Calculated properties

## orthorhombic PdNiTe2 (Immm)
r²SCAN+rVV10 results
energy above hull: 84 meV/atom
cohesive energy: 3.80 eV/atom
states at Fermi level: 0.39 per eV per atom
unenhanced Sommerfeld coefficient: 3.68 mJ/(mol K²)
density: 7.69 g/cm³
formation energy with spin-orbit coupling: -0.206 eV/atom

## orthorhombic Zn4Ca3Ge4 (Immm)
r2SCAN meta-GGA results
energy above hull: 9 meV/atom
cohesive energy: 3.02 eV/atom
states at Fermi level: 0.23 per eV per atom
unenhanced Sommerfeld coefficient: 5.8 mJ/(mol K²)
density: 4.98 g/cm³

## CoRhPt (C2/m)
r2SCAN meta-GGA results
energy above hull: 24 meV/atom
cohesive energy: 5.35 eV/atom
states at Fermi level: 0.73 per eV per atom
unenhanced Sommerfeld coefficient: 5.16 mJ/(mol K²)
density: 14.57 g/cm³
formation energy with spin-orbit coupling: -0.063 eV/atom

## orthorhombic AuSc3 (Immm)
r2SCAN meta-GGA results
energy above hull: 91 meV/atom
cohesive energy: 4.32 eV/atom
states at Fermi level: 0.71 per eV per atom
unenhanced Sommerfeld coefficient: 6.72 mJ/(mol K²)
density: 6.34 g/cm³
formation energy with spin-orbit coupling: -0.469 eV/atom

## orthorhombic NbGe (P212121)
r2SCAN meta-GGA results
energy above hull: 73 meV/atom
cohesive energy: 5.54 eV/atom
states at Fermi level: 0.32 per eV per atom
unenhanced Sommerfeld coefficient: 1.52 mJ/(mol K²)
density: 8.13 g/cm³

## monoclinic FeCu4Li3O8 (C2/m)
r²SCAN+U results
energy above hull: 53 meV/atom
states at Fermi level: 0.25 per eV per atom
unenhanced Sommerfeld coefficient: 9.4 mJ/(mol K²)
density: 5.31 g/cm³

## orthorhombic PdIrNbTa (Pmmm)
r2SCAN meta-GGA results
energy above hull: 84 meV/atom
cohesive energy: 6.86 eV/atom
states at Fermi level: 0.71 per eV per atom
unenhanced Sommerfeld coefficient: 6.68 mJ/(mol K²)
density: 14.95 g/cm³
formation energy with spin-orbit coupling: -0.460 eV/atom

## trigonal Co8Nb3Zr (P3m1)
r2SCAN meta-GGA results
energy above hull: 53 meV/atom
cohesive energy: 5.32 eV/atom
states at Fermi level: 0.83 per eV per atom
unenhanced Sommerfeld coefficient: 23.4 mJ/(mol K²)
density: 8.79 g/cm³

## orthorhombic InNi2Pr (Pmma)
r2SCAN meta-GGA results
energy above hull: 0.0 meV/atom
states at Fermi level: 0.55 per eV per atom
unenhanced Sommerfeld coefficient: 5.20 mJ/(mol K²)
density: 8.19 g/cm³

## hexagonal ZnHf2N (P63/mmc)
r2SCAN meta-GGA results
energy above hull: 96 meV/atom
cohesive energy: 5.79 eV/atom
states at Fermi level: 0.37 per eV per atom
unenhanced Sommerfeld coefficient: 3.48 mJ/(mol K²)
density: 11.67 g/cm³
formation energy with spin-orbit coupling: -1.039 eV/atom

## rhombohedral Fe7Y3Si2 (R-3m)
r2SCAN meta-GGA results
energy above hull: 93 meV/atom
cohesive energy: 4.77 eV/atom
states at Fermi level: 0.45 per eV per atom
unenhanced Sommerfeld coefficient: 12.7 mJ/(mol K²)
density: 6.36 g/cm³

## Th2Fe2Si2C (C2/m)
r2SCAN meta-GGA results
energy above hull: 0.0 meV/atom
cohesive energy: 5.99 eV/atom
states at Fermi level: 0.54 per eV per atom
unenhanced Sommerfeld coefficient: 8.82 mJ/(mol K²)
density: 8.85 g/cm³
formation energy with spin-orbit coupling: -0.545 eV/atom

## body-centered cubic elemental sodium (Na)
r2SCAN meta-GGA results
energy above hull: 0.0 meV/atom
cohesive energy: 1.08 eV/atom
states at Fermi level: 0.45 per eV per atom
unenhanced Sommerfeld coefficient: 1.05 mJ/(mol K²)
density: 1.01 g/cm³
measured: cohesive energy = 26 kcal/mol, or 1.13 eV per atom (298 K), Sommerfeld coefficient = 1.38 mJ/(mol K²) (bcc), density = 0.97 g/cm³ (β, bcc, 293 K)

## orthorhombic MnCr2C2 (Cmcm)
r2SCAN meta-GGA results
energy above hull: 68 meV/atom
cohesive energy: 5.04 eV/atom
states at Fermi level: 0.56 per eV per atom
unenhanced Sommerfeld coefficient: 6.55 mJ/(mol K²)
density: 6.69 g/cm³

## perovskite RuPbO3 (Pnma)
r2SCAN meta-GGA results
energy above hull: 103 meV/atom
cohesive energy: 4.66 eV/atom
states at Fermi level: 0.27 per eV per atom
unenhanced Sommerfeld coefficient: 3.25 mJ/(mol K²)
density: 9.56 g/cm³
formation energy with spin-orbit coupling: -1.064 eV/atom

## cubic RuNiBa2O6 (Fm-3m)
r²SCAN+U results
energy above hull: 21 meV/atom
states at Fermi level: 0.68 per eV per atom
unenhanced Sommerfeld coefficient: 16.1 mJ/(mol K²)
density: 6.82 g/cm³